DFT results

Task: estimate the r2SCAN+rVV10 result for RhNiIn2 in P4/mmm.
Answer: cell volume 62.90 Å³ and number of atoms in the cell 4

Task: estimate the r2SCAN+D3(BJ) result for WMoS4 in P-6m2.
Answer: cell volume 107.5 Å³ and number of formula units Z 1

Task: estimate the r2SCAN+D3(BJ) result for SbBiSe2Te in R3m.
Answer: cell volume (hexagonal axes) 447.7 Å³ and number of atoms in the cell 15

Q: What does LDA give for NiCu2Al in P4/mmm?
A: The cell volume is 44.55 Å³ and the number of formula units Z is 1.

Task: estimate the PET-OMat-S (machine-learned potential) result for Y2Ni4Si2AsP in Amm2.
Answer: cell volume 299.1 Å³ and number of formula units Z 2

Q: What does r2SCAN+rVV10 give for CdSbS2Br in C2/m?
A: The cell volume is 490.4 Å³ and the number of atoms in the cell is 20.

Task: estimate the r2SCAN result for MnFeP2 in Pmc21.
Answer: cell volume (8 atoms) 94.72 Å³ and volume per atom 11.84 Å³

Task: estimate the optB86b-vdW result for CaAuI in P-3m1.
Answer: cell volume 192.6 Å³, number of formula units Z 2 and volume per atom 32.10 Å³

Task: estimate the r2SCAN result for MgMn3Ni4 in P4/mmm.
Answer: cell volume 101.7 Å³, number of atoms in the cell 8 and volume per atom 12.71 Å³

Task: estimate the PBEsol result for RhGe2 in Pnnm.
Answer: cell volume 99.77 Å³ and number of atoms in the cell 6

Task: estimate the HSE06 result for KVCl6 in F-43m.
Answer: cell volume (32 atoms) 972.3 Å³

Q: What does SevenNet-l3i5 (machine-learned potential) give for SrAsO3 in C2/m?
A: The cell volume (20 atoms) is 252.4 Å³.

Q: What does SevenNet-l3i5 (machine-learned potential) give for Mn3Fe2Ni in I4/mmm?
A: The cell volume is 281.5 Å³ and the number of formula units Z is 4.

Task: estimate the r2SCAN result for CdZnS2 in P3m1.
Answer: cell volume 89.75 Å³ and number of formula units Z 1

Task: estimate the r2SCAN result for TiAuIn in F-43m.
Answer: cell volume (Z = 4) 249.4 Å³ and volume per atom 20.78 Å³

Task: estimate the AM05 result for rock-salt yttrium phosphide in Fm-3m.
Answer: cell volume (8 atoms) 175.9 Å³